Calculated properties

According to DFT (r2SCAN), HfMoN2 (space group #187) has a unit cell volume of 50.26 Å³ and a number of atoms in the cell of 4.

At the hybrid DFT (HSE06) level, CsSbO2 (space group #15) shows a volume of the conventional unit cell (Z = 4) of 396.5 Å³.

According to WC, AgCuTlInSe4 (space group #82) has a unit cell volume of 419.2 Å³ and a number of atoms in the cell of 16.

At the DFT (r2SCAN) level, rock-salt CoO (space group #225) shows a volume of the conventional unit cell of 75.68 Å³ and a number of atoms in the cell of 8.

At the DFT-PBE level, In2AlPSb2 (space group #12) shows a cell volume of 641.5 Å³, a number of atoms in the cell of 24 and a volume per atom of 26.73 Å³.

According to HSEsol, Ti4ZnAlN2 (space group P-6m2) has a unit cell volume (8 atoms) of 101.1 Å³.

At the DFT (r2SCAN) level, PtAu3 (space group C2/m) shows a volume of the unit cell (Z = 2) of 135.0 Å³ and a volume per atom of 16.88 Å³.

At the hybrid DFT (HSE06) level, β-Mg2P2O7 (space group C2/m) shows a volume of the conventional unit cell of 234.0 Å³, a number of atoms in the cell of 22 and a volume per atom of 10.64 Å³.

According to DFT (r2SCAN), LiZn2InSe4 (space group #121) has a conventional cell volume of 388.6 Å³ and a number of atoms in the cell of 16.

At the MACE-MPA-0 (machine-learned potential) level, CaAl2ZrO6 (space group #155) shows a unit cell volume (hexagonal axes) of 303.5 Å³ and a number of atoms in the cell of 30.

According to OFR2, PdIn2 (space group R-3m) has a unit-cell volume (hexagonal axes) of 183.8 Å³ and a number of atoms in the cell of 9.

According to PBE+D3(BJ), ordered Sn0.5Ge0.5Se2 (space group #12) has a unit cell volume (12 atoms) of 286.0 Å³ and a volume per atom of 23.83 Å³.

According to DFT-PBEsol, ordered CuIn0.5Al0.5Se2 (space group #121) has a unit cell volume (16 atoms) of 363.0 Å³.

At the PET-OMAD-S (machine-learned potential) level, Cs2AgSiBr5Cl (space group #107) shows a unit-cell volume of 589.9 Å³, a number of atoms in the cell of 20 and a volume per atom of 29.49 Å³.

At the DFT-PBEsol level, ordered Ta3Ge0.5Si0.5 (space group #200) shows a unit cell volume (8 atoms) of 132.4 Å³.

At the SevenNet-l3i5 (machine-learned potential) level, AgAl3As2Se2 (space group #115) shows a conventional cell volume (Z = 1) of 196.6 Å³.

At the AM05 level, Mg6La4AgAu (space group #42) shows a unit cell volume (Z = 4) of 1242 Å³.

At the DFT (r2SCAN) level, MnGa4 (space group Im-3m) shows a cell volume of 172.7 Å³ and a number of atoms in the cell of 10.

According to r²SCAN+rVV10, K2(SeH)Br (space group P21/m) has a cell volume V of 289.7 Å³ and a number of atoms in the cell of 10.

According to DFT (LDA), Cd2AsCl (space group #160) has a unit cell volume (hexagonal axes) of 326.2 Å³, a number of formula units Z of 3 and a volume per atom of 27.19 Å³.

At the DFT (r2SCAN) level, ScTaPt4 (space group #12) shows a cell volume of 193.9 Å³, a number of formula units Z of 2 and a volume per atom of 16.16 Å³.

At the r²SCAN+D3 level, kamiokite (Fe2Mo3O8) (remark: D3 may have made this false) shows a unit-cell volume of 283.4 Å³, a number of formula units Z of 2 and a volume per atom of 10.90 Å³.

According to DFT (r2SCAN), ordered W0.75Mo0.25N (space group #8) has a cell volume V of 163.6 Å³, a number of atoms in the cell of 16 and a volume per atom of 10.23 Å³.

According to r²SCAN+rVV10, MgPd5Al4 (space group #123) has a conventional cell volume (Z = 1) of 144.3 Å³ and a volume per atom of 14.43 Å³.